- NiPtAu2Sn6 (P21/c): r²SCAN Vzz at the Ni nucleus 1.30 ×10²¹ V/m², (Vxx − Vyy)/Vzz at the Ni site 0.24, Ni quadrupolar coupling constant CQ (absolute value) 5.11 MHz, highest ν_NQR(Ni) 2.58 MHz